Calculated properties

the (110) Zr₃Zn₃C surface (#227) (outermost layer Zr₂Zn₃C, subsurface Zn) was studied in r²SCAN, where its work function equals 3.60 eV.